DFT results

Task: estimate the DFT-LDA result for TiNbAl6 [P4/mmm].
Answer: cell volume (Z = 1) 122.3 Å³

Task: estimate the r2SCAN+U+rVV10 result for Mn2F5 [P21].
Answer: cell volume 170.7 Å³, number of formula units Z 2 and volume per atom 12.19 Å³

Q: What does PET-OMat-S (machine-learned potential) give for α-iron disilicide?
A: The cell volume (3 atoms) is 37.55 Å³.

Q: What does r²SCAN give for BaMn(BO3)2 [R-3]?
A: The cell volume (hexagonal axes, 30 atoms) is 352.2 Å³.